Ir, interstitial C ($\mathrm{C_{i}}$) diffusion
functional: r2SCAN meta-GGA
migration barrier for 3D percolation: 1.54 eV

GeO2, Pd migration by the interstitial mechanism, α-quartz, charge 0
functional: CCSD(T) embedded in RPA+
remark: this method missed its lab check
diffusion barrier along [0 0 1]: 0.41 eV

ZnO, interstitial vanadium diffusion, +2 charge state, unpaired electrons: 3
functional: HSE06 hybrid DFT
remark: In r2SCAN a form with the displaced host atom further from the guest, or the host further rearranged, lies up to 0.2 eV below the lowest compact form; At the lowest form or the saddle a carrier is only weakly bound, and spreads over much of the supercell; In earlier runs, with structures that HSE06 relaxed itself, its barrier was 1.11 eV, so r2SCAN's may not suit this or the later methods; this method missed its lab check
migration barrier in the (0 0 1) plane: 0.86 eV

GaAs, interstitial Ca ($\mathrm{Ca_{i}}$) diffusion, +2 charge state
functional: RPA+ on r²SCAN's orbitals
migration energy E$_{m}$ for 3D transport: 1.53 eV

GaN, interstitial Mo ($\mathrm{Mo_{i}}$) diffusion, +2 charge state, unpaired electrons: 2
functional: RPA+ on r²SCAN's orbitals
remark: r2SCAN's gap at that k-point is only 0.47 eV in one structure, and the RPA is unsure at small gaps; this method missed its lab check
migration barrier in the (0 0 1) plane: 1.60 eV

Ti5Si3 (P63/mcm), Ti migration by the vacancy mechanism, path: the easiest
functional: r²SCAN on a learned potential's paths
migration barrier: 1.56 eV

GaSb, Si migration by the interstitial mechanism, zinc-blende, charge 0
functional: HSE06 hybrid DFT
migration energy E$_{m}$ for 3D transport: 0.47 eV

rock-salt LiBr, Br diffusion via vacancies, +1 charge state
functional: CCSD(T) embedded in RPA+
E$_{mig}$ for a single NN jump of 3.87 Å: 0.71 eV

orthorhombic Si$_{2}$N$_{2}$O (Cmc2$_{1}$, #36), interstitial Ge ($\mathrm{Ge_{i}}$) diffusion, neutral
functional: HSE06 hybrid DFT
migration energy barrier along the [0 0 1] direction: 0.81 eV

hexagonal La$_{2}$O$_{3}$ (P$\bar{3}$m1, #164), vacancy-assisted diffusion of substitutional Zr on La sites, -2 charge state
functional: HSE06 hybrid DFT
migration barrier in the (0 0 1) plane: 1.68 eV
highest TS energy among impurity hops: 1.76 eV

β-Ga$_{2}$O$_{3}$, interstitial P ($\mathrm{P_{i}}$) diffusion, +3 charge state
functional: RPA+ on r²SCAN's orbitals
remark: this method missed its lab check
diffusion barrier along [0 1 0]: 1.90 eV

CsF, Cs migration by the vacancy mechanism, rock-salt, charge -1
functional: HSE06 hybrid DFT
E$_{mig}$ for a single NN jump of 4.25 Å: 0.65 eV